Simulation summary

- Al₃PAs₂ (space group Imm2), (010) slab, 6.0 Å thin film: DFT (r2SCAN) E_surf 0.94 J m⁻²